Simulation summary

r2SCAN+SOC gives Y$_{11}$Nb$_{3}$O$_{24}$ in P1, triclinic a spin-orbit-induced spin splitting in the valence band of 4 meV and a conduction band spin-splitting energy of 0.00 meV.
r2SCAN+SOC predicts that Th(SO$_{4}$)$_{2}$·9H$_{2}$O in P2$_{1}$/m, monoclinic has a spin-orbit-induced spin splitting in the valence band of 0.00 meV, a valence-band spin-splitting coefficient α of 0.00 eV Å, a conduction band spin-splitting energy of 0.00 meV and a CB spin-splitting coefficient α of 0.00 eV Å.
r2SCAN+SOC predicts that Li$_{8}$N$_{2}$Se in I4$_{1}$md, tetragonal has a spin-orbit-induced spin splitting in the valence band of 8 meV, a valence-band spin-splitting coefficient α of 0.10 eV Å and a conduction band spin-splitting energy of 0.00 meV.
r2SCAN+SOC predicts that Mg3Ta2O8 in Cmce has a spin-orbit-induced spin splitting in the valence band of 0.00 meV, a valence-band spin-splitting coefficient α of 0.00 eV Å, a conduction band spin-splitting energy of 0.00 meV and a CB spin-splitting coefficient α of 0.00 eV Å.
r2SCAN+SOC predicts that Ag$_{2}$HgGeTe$_{2}$S$_{2}$ in C2, monoclinic has a spin-orbit-induced spin splitting in the valence band of 81 meV, a conduction band spin-splitting energy of 33 meV and a CB spin-splitting coefficient α of 1.2 eV Å.
r2SCAN+SOC gives Li$_{2}$Ca$_{3}$Cl$_{8}$ in Cmce, orthorhombic a spin-orbit-induced spin splitting in the valence band of 0.00 meV, a valence-band spin-splitting coefficient α of 0.00 eV Å, a conduction band spin-splitting energy of 0.00 meV and a CB spin-splitting coefficient α of 0.00 eV Å.
r2SCAN+SOC predicts that La4NiO8 in Cmmm has a spin-orbit-induced spin splitting in the valence band of 0.00 meV, a valence-band spin-splitting coefficient α of 0.00 eV Å, a conduction band spin-splitting energy of 0.00 meV and a CB spin-splitting coefficient α of 0.00 eV Å.
r2SCAN+SOC gives rhabdophane-type yttrium orthophosphate a spin-orbit-induced spin splitting in the valence band of 0.00 meV and a conduction band spin-splitting energy of 0.00 meV.